First-principles data

Task: estimate the r²SCAN + SOC result for electrons as charge carriers in PNF2 (Cmc2_1).
Answer: Seebeck coefficient at 300 K and a carrier concentration of 1e+18 cm⁻³ -423 μV K⁻¹, Seebeck coefficient at 300 K and a carrier concentration of 1e+19 cm⁻³ -231 μV K⁻¹, Seebeck coefficient at 300 K and a carrier concentration of 1e+20 cm⁻³ -83 μV K⁻¹ and Seebeck coefficient at 300 K and a carrier concentration of 1e+21 cm⁻³ -78 μV K⁻¹

Task: estimate the HSE06 + SOC result for positive charge carriers (holes) in silver sulfate (Ag2SO4) (I-42m).
Answer: Seebeck coefficient at 300 K and a carrier concentration of 1e+18 cm⁻³ 503 μV K⁻¹, Seebeck coefficient at 300 K and a carrier concentration of 1e+19 cm⁻³ 307 μV K⁻¹, Seebeck coefficient at 300 K and a carrier concentration of 1e+20 cm⁻³ 130 μV K⁻¹ and Seebeck coefficient at 300 K and a carrier concentration of 1e+21 cm⁻³ 34 μV K⁻¹

Task: estimate the HSE06 + SOC result for positive charge carriers (holes) in Zr3Pt4Sb4 (I-42m).
Answer: Seebeck coefficient at 300 K and a carrier concentration of 1e+18 cm⁻³ 515 μV K⁻¹, Seebeck coefficient at 300 K and a carrier concentration of 1e+19 cm⁻³ 325 μV K⁻¹, Seebeck coefficient at 300 K and a carrier concentration of 1e+20 cm⁻³ 170 μV K⁻¹ and Seebeck coefficient at 300 K and a carrier concentration of 1e+21 cm⁻³ 54 μV K⁻¹

Task: estimate the r²SCAN + SOC result for positive charge carriers (holes) in AuCdSb (F-43m) (remark: The undoped crystal's own electrons and holes change the coefficient by 10 μV/K or more up to 10²¹ per cm³ at 300 K, up to 10²¹ at 600 K and up to 10²¹ at 900 K, and the second set's often at heavier doping and lower temperature too. Those values hang on the overlap, and on giving electrons and holes the same relaxation time. r2SCAN can close a real gap. HSE06 gives these bands no gap).
Answer: Seebeck coefficient at 300 K and a carrier concentration of 1e+18 cm⁻³ 2 μV K⁻¹, Seebeck coefficient at 300 K and a carrier concentration of 1e+19 cm⁻³ 2 μV K⁻¹, Seebeck coefficient at 300 K and a carrier concentration of 1e+20 cm⁻³ 2 μV K⁻¹ and Seebeck coefficient at 300 K and a carrier concentration of 1e+21 cm⁻³ 3 μV K⁻¹

Q: What does r²SCAN + SOC give for positive charge carriers (holes) in SrCa2Te3 (P-3m1)?
A: The Seebeck coefficient at 300 K and a carrier concentration of 1e+18 cm⁻³ is 449 μV K⁻¹, the Seebeck coefficient at 300 K and a carrier concentration of 1e+19 cm⁻³ is 257 μV K⁻¹ and the Seebeck coefficient at 300 K and a carrier concentration of 1e+20 cm⁻³ is 97 μV K⁻¹.

Q: What does r²SCAN + SOC give for positive charge carriers (holes) in CaZrTeO6 (P-31c) (remark: The holes are so heavy that they may hop rather than move in bands, which the calculation assumes)?
A: The Seebeck coefficient at 300 K and a carrier concentration of 1e+18 cm⁻³ is 823 μV K⁻¹, the Seebeck coefficient at 300 K and a carrier concentration of 1e+19 cm⁻³ is 625 μV K⁻¹, the Seebeck coefficient at 300 K and a carrier concentration of 1e+20 cm⁻³ is 426 μV K⁻¹ and the Seebeck coefficient at 300 K and a carrier concentration of 1e+21 cm⁻³ is 229 μV K⁻¹.

Q: What does r²SCAN + SOC give for electrons as charge carriers in Ba2TiS4 (P2_1/m)?
A: The Seebeck coefficient at 300 K and a carrier concentration of 1e+18 cm⁻³ is -620 μV K⁻¹, the Seebeck coefficient at 300 K and a carrier concentration of 1e+19 cm⁻³ is -422 μV K⁻¹, the Seebeck coefficient at 300 K and a carrier concentration of 1e+20 cm⁻³ is -225 μV K⁻¹ and the Seebeck coefficient at 300 K and a carrier concentration of 1e+21 cm⁻³ is -49 μV K⁻¹.

Task: estimate the HSE06 + SOC result for positive charge carriers (holes) in anticotunnite lithium oxide.
Answer: Seebeck coefficient at 300 K and a carrier concentration of 1e+18 cm⁻³ 674 μV K⁻¹, Seebeck coefficient at 300 K and a carrier concentration of 1e+19 cm⁻³ 477 μV K⁻¹, Seebeck coefficient at 300 K and a carrier concentration of 1e+20 cm⁻³ 288 μV K⁻¹ and Seebeck coefficient at 300 K and a carrier concentration of 1e+21 cm⁻³ 127 μV K⁻¹